DFT results

According to PBE, In8TeSeS6 in Cm, monoclinic has a unit cell volume of 890.2 Å³ and a number of atoms in the cell of 32.

According to r2SCAN, Na2MgGe5 in I-42d has a unit cell volume of 708.8 Å³ and a number of formula units Z of 4.

According to r²SCAN+rVV10, Ge2Te in Pmmn, orthorhombic has a unit cell volume (6 atoms) of 161.0 Å³.

According to r2SCAN, Rb3Bi2(PO4)3 in C2/c, monoclinic has a unit cell volume of 1315 Å³, a number of atoms in the cell of 80 and a volume per atom of 16.44 Å³.